| formula | symmetry | system | functional | remark | result |
|---|---|---|---|---|---|
| β-Ga2O3 | C2/m | F on O's site next to a vacancy of Ga | HSE06 hybrid DFT | the host may rearrange around v_Ga(-2); v_Ga can rearrange into a lower defect | E_bind for (F_O-V_Ga)⁻ formed from F_O⁺ + V_Ga²⁻ (positive means attraction) 2.07 eV |
| Zr2Nb2C3As | P63/mmc | - | r2SCAN meta-GGA | - | compression modulus 225 GPa |
| MgMoN2(10-12) on orthorhombic BaTiO3(100) | - | - | r²SCAN+rVV10 with HSE06 band edges | - | valence band step from BaTiO3 to MgMoN2 3.12 eV; conduction band step from BaTiO3 to MgMoN2 0.88 eV |
| intermetallic Nb2IrPt5 | I4/mmm | -2% uniaxial strain along [100] | HSE06 hybrid DFT | - | frequency of the lowest Γ-point optical mode (negative values denote imaginary frequencies) 58.55 cm-1 |
| Hf4Bi2SbAs | P-3m1 | - | r2SCAN meta-GGA | - | L* 73; a* 4; CIELAB b* -4; C* (CIELAB color) 5 |
| tungsten molybdenum sulfide (WMo3S8) | P-6m2 | neutral S-site vacancy, site 2h at 1/3 2/3 0.44, S-rich | r²SCAN+rVV10 | - | formation energy before relaxation 3.26 eV; change in total magnetic moment 0.0 Bohr magnetons |
| C2H10Cl2N2O | P21/c | - | r²SCAN+rVV10 | - | convex hull distance ΔE_hull 221 meV atom⁻¹; E_coh 3.63 eV/atom; crystallographic density Dx 1.60 g cm⁻³ |
| zirconium molybdenum nitride (ZrMoN) | P4/nmm | +0.5% uniaxial strain along [110] | r2SCAN meta-GGA | - | unit-cell parameter a 3.223 angstrom; cell length c 7.793 angstrom; crystallographic density Dx 8.251 g cm⁻³; mean NN distance 2.217 angstrom; shortest center-to-vertex distance in the Mo coordination polyhedron 2.190 angstrom; first-shell Mo bond distance (max.) 2.190 angstrom |
| platinum tin molybdenum telluride (PtSnMoTe6) | P3m1 | - | rev-vdW-DF2 | - | atomic volume 27.3 Å³/atom |
| D03 Fe3Ga | Fm-3m | - | r2SCAN meta-GGA | - | log-log slope of magnetic moment versus volume 0.72; K 154 GPa |
| Zn2Hg2Se3Te | P3m1 | - | r2SCAN meta-GGA | - | crystallographic density Dx 6.765 g cm⁻³; mean NN distance 2.549 angstrom; unit-cell parameter a 4.253 angstrom; cell length c 14.04 angstrom; mean distance d_avg of the 4 nearest atoms from the Zn site 2.557 angstrom |
| gadolinium tungsten oxide (Gd2W4O15) | P-1 | - | r2SCAN meta-GGA | - | C44 21.3 GPa; C55 17.4 GPa; C66 27.2 GPa; C14 1.4 GPa; C15 9.3 GPa; C16 -4.3 GPa |
| calcium rhodium zinc boride (CaRh2Zn2B) | P4/mmm | - | PET-OMat-S (machine-learned potential) | - | formation energy -0.49 eV/atom |
| Mo3TaSe4Te4 | Pm | - | r²SCAN+rVV10 | - | density of states within about 0.4 eV of the Fermi energy 0.364 states/eV per atom |
| half-Heusler lithium zinc nitride | - | - | PBEsol+D3 | without LO-TO splitting | maximum zone-center phonon frequency (no LO-TO splitting) 507 cm-1 |
| niobium(IV) oxide | P21/c | - | r2SCAN meta-GGA | without LO-TO splitting | maximum zone-center phonon frequency (no LO-TO splitting) 769 cm-1 |
| intermetallic Ba8AuIn2 | C2/m | - | r2SCAN meta-GGA | - | C46 1.9 GPa |
| KNaEuNbO5 | P4/nmm | - | r²SCAN shifted to the HSE06 gap | - | direct optical absorption onset E_onset at 1 μm⁻¹ 3.60 eV; calculated onset–gap separation (E_onset − E_gap) 0.06 eV; direct optical absorption onset E_onset at 10 μm⁻¹ 4.43 eV; optical absorption coefficient for vertical transitions at a wavelength of 589 nm 0.00 per μm; η_max of an ideal 0.5 μm thick solar cell (direct transitions only) 0.8 % |
| intermetallic Zr2V3Al | R-3m | - | r2SCAN meta-GGA | - | avg. Bader charge (Zr) 1.04 e; avg. Bader charge (V) -0.39 e; avg. Bader charge (Al) -0.89 e |
| Ni14AlGe | P4/mmm | - | r2SCAN meta-GGA | - | atomic volume 10.8 Å³/atom |
| scandium carbodiimide(10-11) slab | R-3c | outermost layer CN2, subsurface N, from the bulk band edges | r2SCAN meta-GGA | - | surface ionization energy 7.36 eV |
| La4SiO8 | Pnma | - | r2SCAN meta-GGA | - | static k value 18.0 |
| bismuth molybdenum oxide (Bi14Mo5O36) | C2 | O self-interstitial | HSE06 hybrid DFT | further charges may be stable | charge-state transition level (0/2-) referenced to the VBM 1.22 eV; charge-state transition level (0/2-) under the CBM 2.41 eV |
| gold indium silicide (Au5InSi) | P4/mmm | - | r2SCAN meta-GGA | - | ε2 at 0.5 eV excluding the intraband (Drude) term 70; ε2 at 0.75 eV excluding the intraband (Drude) term 29; ε2 at 1 eV excluding the intraband (Drude) term 19; ε2 at 1.25 eV excluding the intraband (Drude) term 17; ε2 at 1.5 eV excluding the intraband (Drude) term 19; ε2 at 2 eV excluding the intraband (Drude) term 13 |
| Y2IrGe | P21/m | (10-1) surface | r2SCAN meta-GGA | - | surface energy per unit area 1.01 J/m² |
| Zr3IBr7 | P3m1 | - | r²SCAN+rVV10 | - | m(Zr) 0.37 Bohr magnetons |
| vanadium aluminium carbide MAX phase | - | - | PBEsol+DMFT | - | long-time d-shell moment in the paramagnet (maximum over sites) 0.156 Bohr magnetons; max. d-shell μ_inst 1.789 Bohr magnetons; ratio of the quasiparticle effective mass to the band mass 1.217 |
| TeCl3 | Cm | - | HSE06+D3 | - | calculated Eg^dir 3.641 eV |
| monoclinic HfZrO4(001) [ferroelectric hafnia (100)] on Bi2Te2S(0001) | - | - | r²SCAN+rVV10 with HSE06 band edges | - | valence band step from Bi2Te2S to HfZrO4 -3.24 eV; conduction band step from Bi2Te2S to HfZrO4 2.25 eV |
| TiWMoSi6 | Fmm2 | - | TM | - | formation energy -0.61 eV/atom |
| Pb6Cd4Se4TeS5 | Pm | -1.5% uniaxial strain along [100] | HSE06 hybrid DFT | - | first-shell Cd bond distance (max.) 3.002 angstrom |
| intermetallic Nb3W3Mo2 | Immm | - | r2SCAN meta-GGA | - | ε2 at 3 eV excluding the intraband (Drude) term 22; ε2 at 5 eV excluding the intraband (Drude) term 23 |